Crystal; Symmetry; System; Functional; Result
Nb6V2W; P-1; -; r2SCAN; "per-atom electron population of the occupied Nb(4d) states 4.3; mean energy of the filled niobium 4d states measured from the Fermi level -1.81 eV; per-atom electron population of the occupied V(3d) states 3.8; mean energy of the filled vanadium 3d states measured from the Fermi level -1.42 eV; per-atom electron population of the occupied W(5d) states 4.9; mean energy of the filled tungsten 5d states measured from the Fermi level -2.09 eV"
BaCCoF2O3; P63; -; r2SCAN+U; "magnitude of the Co quadrupole coupling constant 75.3 MHz; position of the highest-frequency peak in the cobalt NQR spectrum 16.1 MHz; principal EFG component V_zz at the C site 2.97 ×10²¹ V/m²; C quadrupolar asymmetry parameter η_Q 0.00; principal EFG component V_zz at the O site 11.5 ×10²¹ V/m²; O quadrupolar asymmetry parameter η_Q 0.59"
niobium aluminum antimonide Nb5AlSb2; I4/mcm; Sb-121 Moessbauer spectrometry; r2SCAN; "Sb isomer shift δ (vs. InSb) 2.64 mm/s; e²qQ for Sb -6.44 mm/s; principal EFG component V_zz at the Sb site 14.7 ×10²¹ V/m²; Sb quadrupolar asymmetry parameter η_Q 0.38"
barium bismuth indium sulfide Ba2BiInS5; Cmc21; (010) surface plane, S-terminated, with S beneath; r2SCAN+rVV10; out-of-plane displacement of outer sulfur atoms (positive away from the slab centre) -0.10 angstrom
perovskite MnVO3; Pnma; (100) surface, ending in 2 O over MnO; r2SCAN; scalar surface stress ½ Tr f (positive if tensile) 0.1 N/m
vanadium telluride VTe3; P21/c; -; r2SCAN+rVV10; "calculated direct band gap deformation potential ∂E_g,dir/∂ln V 0.10 eV; log-log slope of magnetic moment versus volume 0.35; bulk modulus 27.0 GPa"
AgLi2S2Se2Ta; Fmm2; -; HSE06; calculated min. direct gap 2.852 eV
Ba5In3Ga2Sn; P-6m2; -; r2SCAN; Fermi-level density of states g(E_F) in the presence of SOC 0.29 per eV per atom
MgLa2Al; Fm-3m; on the lattice of MgY2Al; HSE06; "mean density of states in a window of roughly ±0.2 eV centred on E_F 0.529 states/eV per atom; mean Fermi speed 4.314 10⁵ m/s"
Ni-In-Au-Sn compound Ni2InAuSn2; P-4m2; -; PBEsol; calculated electronic band gap 0.00 eV
CdGeIn2Sb4; I-42m; -; r2SCAN; "elastic modulus C44 29.79 GPa; ω_max(Γ) of the simulation cell 210.2 cm-1; Poisson's ratio (Voigt–Reuss–Hill average) 0.285; polycrystalline longitudinal sound velocity 3.654 km/s; transverse elastic wave velocity in the polycrystal 2.004 km/s; Debye temperature derived from elastic moduli 206.5 K"
TiSiO4; Cmmm; -; LDA; bulk modulus 276 GPa